compound & symmetry & method & average volume per atom [Å3/atom] \\
\hline
NiRh4Ga3 & No. 47 & r2SCAN meta-GGA & 13.2 \\